According to SOGGA, Zr3N2 (space group R-3m) has a unit cell volume (hexagonal axes) of 211.9 Å³ and a number of formula units Z of 3.

At the DFT-r2SCAN level, Y4Se3 (space group R-3m) shows a volume of the unit cell (hexagonal axes) of 543.9 Å³, a number of atoms in the cell of 21 and a volume per atom of 25.90 Å³.

At the DFT-r2SCAN level, AgCu4NiSn2 (space group Pm) shows a conventional cell volume (Z = 1) of 116.9 Å³ and a volume per atom of 14.62 Å³.

At the DFT-HSE06 level, Y4SnSbSe2 (space group P2/m) shows a volume of the unit cell (Z = 1) of 215.6 Å³.